At the r2SCAN+SOC level, orthorhombic palladium disulfide (remark: The undoped crystal's own electrons and holes change the coefficient by 10 μV/K or more up to 10¹⁹ per cm³ at 300 K, up to 10²⁰ at 600 K and up to 10²⁰ at 900 K, and the second set's often at heavier doping and lower temperature too. Those values, of which some even have their sign reversed, hang on the gap, and on giving electrons and holes the same relaxation time. r2SCAN usually makes a gap too narrow. HSE06 gives these bands a gap of 0.86 eV) shows a thermopower S (undoped, a direction, 300 K) of -214 μV/K, a thermopower S (undoped, a direction, 600 K) of -172 μV/K, a thermopower S (undoped, a direction, 900 K) of -149 μV/K, an undoped thermopower at 300 K with ∇T along b of -244 μV/K, an undoped thermopower at 600 K with ∇T along b of -200 μV/K and an undoped thermopower at 900 K with ∇T along b of -171 μV/K.
According to r²SCAN, trigonal PtKIO6 in P312 (absolute temperature 600 K) has a κ_L ∥ a (within one 100 nm grain) of 4.3 W/(m K), a phonon thermal conductivity in the b direction inside one 100 nm grain of 4.3 W/(m K) and a lattice thermal conductivity along the c axis within a single 100 nm grain of 0.47 W/(m K).
According to r²SCAN, the Sc3CoC4/GaAs(100) interface has an interfacial energy γ of -0.13 J/m².
At the SCAN+rVV10 level, cubic NbScSr2O6 in Fm-3m shows an average volume per atom of 13.2 Å³ per atom.
According to r2SCAN+rVV10, orthorhombic MgCs2Te2 in Cmc21 has an average volume per atom of 43.8 Å³ per atom.
According to r2SCAN+rVV10, Sn2TeSe6 in C2/m has a monolayer electron affinity of 5.05 eV, a monolayer thickness between outermost atomic centers of 3.29 angstrom, a d_interlayer (bulk) of 6.28 angstrom and a shortest interlayer contact distance d_min of 3.67 angstrom.
According to r²SCAN, tetragonal HgLiPS4 in I-4 has an electronic band gap at the r2SCAN level without SOC of 2.67 eV.
At the r2SCAN+rVV10 level, Mo(110)/Ti-terminated CaTiO3(010) shows a film–substrate separation of 1.65 angstrom.
At the HSE06 level, tetragonal PbSnCd2P4 in I-4 shows an average volume per atom of 26.2 Å³ per atom.
At the r2SCAN+rVV10 level, AlN(11-20) with a Pd3S(001) overlayer (remark: this method failed a lab check: work of separation) shows a work of separation per unit area of 1.69 J/m².
At the r²SCAN level, hexagonal Pd3Mg2Y3 in P63/mcm shows a volume-normalized absorption cross section of a small nanosphere in water (400–700 nm) of 25 μm²/μm³ and a volume-normalized absorption cross section of a small nanosphere in water (700–1350 nm) of 5.0 μm²/μm³.
At the r2SCAN+SOC level, electrons in tetragonal CdHg3S4 in I-42m (remark: The undoped crystal's own electrons and holes change the coefficient by 10 μV/K or more up to 10¹⁸ per cm³ at 600 K and up to 10¹⁹ at 900 K, and the second set's often at heavier doping and lower temperature too. Those values hang on the gap, and on giving electrons and holes the same relaxation time. r2SCAN usually makes a gap too narrow. HSE06 gives these bands a gap of 0.82 eV) shows a Seebeck coefficient (1e+18 cm⁻³ doping, 900 K) of -98 μV/K and a Seebeck coefficient (1e+19 cm⁻³ doping, 900 K) of -115 μV/K.